Calculations on a fluorine dopant on an oxygen site (FO) in bixbyite scandium(III) oxide with DFT-HSE06 (remark: shallow levels aren't counted) yield a most positive stable net charge of 1 e and a lowest stable net charge of -1 e.
With DFT-r2SCAN, we obtain for Sc<sub>3</sub>BiAs [Pnma] a maximum magnetic moment on an individual atom of 0.25 Bohr magnetons, a net magnetization of 0.00 T, a magnitude of the spin polarization at the Fermi level of 0.00 % and an energy change from FM to the most stable non-FM ordering of -5 meV per magnetic atom.
Calculations on interstitial Ga in CaGa2S4 [Fddd] (in the growth that favours it most) with r2SCAN with HSE06 band edges yield a defect formation energy at mid-gap of 1.57 eV.
With r2SCAN+rVV10, we obtain for amorphous Zr70Pb30 oxide (remark: a learned potential made the glass) a density of 6.417 g/cm3, an E-modulus of 85.939 GPa, a mean cation coordination number of 5.928, an average bond distance of 2.213 Å and a per-atom formation energy of -3.101 eV per atom.
Calculations on Ba2RuPdGa6 [R-3m] with DFT-r2SCAN yield a reflectance at a wavelength of 450 nm of 52 %, a reflectance at a wavelength of 550 nm of 51 %, a reflectance at a wavelength of 633 nm of 48 % and a reflectance at a wavelength of 650 nm of 48 %.
Calculations on YZr<sub>2</sub>Ir<sub>3</sub> [P4/mmm] with DFT-r2SCAN yield an yttrium 4d density of states at the Fermi energy per eV per yttrium atom of 0.63, a zirconium 4d density of states at the Fermi energy per eV per zirconium atom of 0.64 and an iridium 5d density of states at the Fermi energy per eV per iridium atom of 0.63.
Calculations on V<sub>5</sub>MnFe<sub>4</sub> [P4/mmm] (+3% biaxial strain parallel to (001)) with WC yield an electronic DOS in a window of about ±0.2 eV centered on the Fermi energy of 1.166 states/eV per atom, a spin polarisation in the vicinity of the Fermi level of 50.16 % and a largest local spin magnetic moment μ<sub>spin</sub> of 0.896 Bohr magnetons.
Calculations on electrons in Sr2ScNbO6 [P21/c] with HSE06 + SOC yield a S (300 K, doping 1e+18 cm⁻³) of -575 μV/K, a S (300 K, doping 1e+19 cm⁻³) of -383 μV/K, a S (300 K, doping 1e+20 cm⁻³) of -222 μV/K and a S (300 K, doping 1e+21 cm⁻³) of -92 μV/K.
Calculations on Cd<sub>6</sub>HgSe<sub>3</sub>Te<sub>4</sub> [R3m] with Stillinger-Weber (force field) (remark: without LO-TO splitting) yield a highest optical phonon frequency at Γ of 243 cm⁻¹.
With r2SCAN shifted to the HSE06 gap, we obtain for LaAs<sub>3</sub>O<sub>9</sub> [Cmcm] a refractive index for 589 nm light polarised parallel to the a-axis of 2.00, a refractive index n<sub>b</sub> at 589 nm of 2.05 and a refractive index along the c axis at 589 nm of 2.06.
With vdW-DF-cx, we obtain for IrPd<sub>5</sub>Si<sub>3</sub> [I-4m2] an electronic DOS in a window of about ±0.2 eV centered on the Fermi energy of 0.335 states/eV per atom.
Calculations on Ag<sub>2</sub>CuIn [I-4m2] with DFT-r2SCAN yield a free-carrier plasma energy without interband screening of 8.84 eV, a lowest bare plasma energy over all polarisations of 8.79 eV, an energy of the lowest-lying plasmon of 8.91 eV, a quasi-static Q<sub>LSPR</sub> (−ε<sub>1</sub>/ε<sub>2</sub>) at 633 nm of 1.4, a solar absorptivity of the opaque material of 20 % and a visible light transmittance of a 10 nm film of 35 %.